Simulation summary

Formula	Space group	Functional	Reflectance (450 nm) [%]	Reflectance (550 nm) [%]	Reflectance (633 nm) [%]	Reflectance (650 nm) [%]
Sr2PdZn2	Amm2	r²SCAN	45	61	65	65